Computed values

formula	space group	case	theory	remark	result
SnKAs	#186	+2% biaxial strain parallel to (10-10)	SCAN	-	hole mass (harmonic mean over directions) 0.358 m_e; energy relative to the unstrained cell 4.411 meV/atom; mean in-plane stress, positive in tension 1.097 GPa
In2Ni3Se2	#166	compare: mixture	PBEsol against the same mixture relaxed again	-	energy in PBEsol above the mixture of its competing phases -76 meV per atom
AuPtRhTi	#47	-	MS-B86bl	-	mean Fermi velocity 3.115 10⁵ m/s
a-Co74Fe12Zr14	-	-	r2SCAN	a learned potential made the glass; some cells are partly ordered	harmonic heat capacity (500 K) 0.385 J/(g K); harmonic heat capacity (600 K) 0.388 J/(g K)